Simulation summary

HSE06 run on monoclinic ZrO2 (P21/c), Ca on Zr's site next to Hf on Zr's site finished: binding energy of the complex (> 0 is attractive) for Ca(Zr)^2- + Hf(Zr)^0 ⇌ (Ca(Zr)-Hf(Zr))^2- = 0.02 eV